Calculated properties

Within r2SCAN with HSE06 band edges, the point defect Va_Sr in tetragonal HfO3Sr in I4/mcm, No. 140 (remark: The perfect crystal gains by a distortion that a defect or a carrier set off in another calculation, so it is probably unstable at 0 K, and these numbers are for the undistorted form) is found to have a transition level above valence band (-1/-2) of 1.04 eV and a transition level below conduction band (-1/-2) of 4.68 eV.
The point defect La_Ga in GaN was studied in HSE06 hybrid DFT, where its transition level above valence band (+1/0) equals 0.13 eV and its transition level below conduction band (+1/0) equals 3.07 eV.
Within HSE06 hybrid DFT, the point defect Va_Te in ordered CdTe0.25Se0.75 in P-43m, No. 215 is found to have a transition level above valence band (+2/0) of 0.98 eV and a transition level below conduction band (+2/0) of 0.44 eV.
Within PBE0, the Cu_i–B_Si center in alpha-quartz O2Si is found to have a transition level above valence band (+1/0) of 3.08 eV.
C on O's site next to Si on Ga's site in beta-Ga2O3 in C2/m was studied in r2SCAN meta-GGA, where its transition level above valence band (+1/0) equals 1.94 eV and its transition level above valence band (0/-1) equals 2.85 eV.
Within HSE06 hybrid DFT, the point defect Pb_Tl in S3SiTl2 in P-1, No. 2 (Wyckoff site 2i, x = 0.31, y = 0.26, z = 0.61) is found to have a transition level above valence band (+1/0) of 2.30 eV, a transition level below conduction band (+1/0) of 0.34 eV, a transition level above valence band (0/-1) of 2.36 eV and a transition level below conduction band (0/-1) of 0.28 eV.
Within r2SCAN with HSE06 band edges, interstitial Ta in α-AlF3 in R-3c is found to have a transition level above valence band (+4/+3) of 3.19 eV, a transition level below conduction band (+4/+3) of 7.33 eV, a transition level above valence band (+3/+2) of 4.79 eV and a transition level below conduction band (+3/+2) of 5.72 eV.
The point defect Zn_S in zinc-blende SZn was studied in HSE06 hybrid DFT, where its transition level above valence band (+2/+1) equals 1.91 eV, its transition level below conduction band (+2/+1) equals 1.46 eV, its transition level above valence band (+1/0) equals 2.17 eV and its transition level below conduction band (+1/0) equals 1.20 eV.